First-principles data

Task: estimate the GGA-PBEsol result for B6N3As2P in Cm, no. 8.
Answer: volume of the conventional unit cell (Z = 2) 219.1 Å³

Task: estimate the r2SCAN meta-GGA result for MnPt15Al4 in Cmmm, no. 65.
Answer: unit cell volume 613.6 Å³ and number of atoms in the cell 40